First-principles data

compound; symmetry; system; theory; remark; formation energy E_f [eV]
TiSn₄S₂Se₈; P3m1; point defect S_Se⁰ (site 2 of 8), 60-atom supercell, referenced to the pure elements; rVV10; doubtful: the cells may differ in a second way, such as a distortion that only some of them made, so their differences needn't come from the stated change; -0.36
Pt₂CuAl; P4/mmm; point defect Heᵢ⁰, 32-atom supercell, referenced to the pure elements; PBEsol; -; 4.33
Nb₂AlC MAX phase; -; point defect V_Al⁰, Al-rich growth conditions; r2SCAN; -; 3.25
NiV₃O₆; R-3; point defect Vac_O⁰, O-rich growth conditions; r2SCAN; -; 4.64
Cs₂PdH₂; I4/mmm; point defect V_Cs⁰, 25-atom supercell, referenced to the pure elements; WC; doubtful: it includes the strain energy of another functional's geometry; 1.68
Sr₃Al₂Ge₄; C2/m; point defect V_Sr⁰, 4i site at (0.4, 0, 0.31), Sr-rich conditions; r2SCAN; -; 2.41
Ba2SrAg6; P-31m; neutral Ba vacancy, 27-atom cell, from the pure elements; PBEsol; -; 2.74
YScAl2N4; P2/m; neutral Al-on-Y antisite, 32-atom cell, from the pure elements; r2SCAN; -; 0.77